Calculated properties

We ran PBEsol+DMFT on ZrMnGaC (P-6m2) and found that its electronic heat capacity coefficient is 17.720 mJ/(mol K²).
We ran PBEsol+DMFT on Zr2NbS3Te3 (P3m1) and found that its electronic heat capacity coefficient is 17.163 mJ/(mol K²).
When Sc2MnAgC (P4/mmm) is calculated with PBEsol+DMFT (remark: not the ground state), the electronic heat capacity coefficient is 60.25 mJ/(mol K²).
We ran PBEsol+DMFT on TiBiSe2 (P-6m2) and found that its electronic heat capacity coefficient is 12.660 mJ/(mol K²).